IrSbTe (space group P213, #198) by r2SCAN+D4 => magnetic moment 0.00 μB per formula unit
HoPtBi (space group F-43m, #216) by PBE (remark: 4f moments left out) => magnetic moment 0.00 μB per formula unit
Ta6AlC4 (space group Cmcm, #63) by r2SCAN => total spin moment 0.00 μB/formula unit
Zr3B3N (space group R-3m, #166) by r2SCAN => magnetic moment 0.00 μB per formula unit
CsInReO4Br3 (space group P1) by HSE06 => total spin moment 0.00 μB per formula unit
MnIr4Al5 (space group P4/mmm, #123) by LDA (remark: other calculations of this phase find no net moment) => net moment 1.28 μB/formula unit
MgBeCl4 (space group I-4, #82) by r2SCAN+rVV10 => net magnetic moment 0.00 μB per formula unit
LiCa7Y2BiS4F16 (space group Cmcm, #63) by r2SCAN+rVV10 => magnetic moment per formula unit 0.00 μB
La6CoSn2 (space group Fm-3m) by r2SCAN => total magnetic moment 0.00 μB per formula unit
NaFeO6Br (space group P312) by PBEsol (remark: another spin order may be lower) => total magnetic moment 2.00 μB/formula unit
TlCa3InTe4 (space group P-3m1, #164) by r2SCAN => magnetic moment 0.00 μB/formula unit
Li2EuTe2 (space group P-3m1, #164) by PBE => net magnetisation 7.0 μB per formula unit
FrKAu2Cl6 (space group P1, #1) by HSEsol => total spin moment per formula unit 0.00 μB
CuAgSn2Zn2Mn2Se8 (space group C2) by LDA (remark: another spin order may be lower) => net magnetic moment per f.u. 8.63 μ_B
Ni6Mo2Sb2O17 (space group R32, #155) by r2SCANh (remark: the magnetic order is undecided) => magnetic moment 0.00 μB/formula unit
Li9Ag3Sb4 (space group P-43m) by r2SCAN => magnetic moment per formula unit 0.00 μB